Computed values

Q: What does r2SCAN+rVV10 give for Fr3BAsP in Cc?
A: The ΔHf is -0.5 eV/atom.

Task: estimate the r2SCAN result for NbFr2F6 in C2/m.
Answer: ΔHf -3.2 eV/atom

Q: What does r2SCAN+D3(BJ) give for VHf3Se8 in R-3m (remark: doubtful: it includes the strain energy of another functional's geometry)?
A: The ΔHf is -1.3 eV/atom.

Q: What does r2SCAN give for Ag5Pd2 in C2/c?
A: The ΔHf is -0.1 eV/atom.

Task: estimate the r2SCAN+D3(BJ) result for BiSbSe2Te in Cm.
Answer: ΔHf -0.3 eV/atom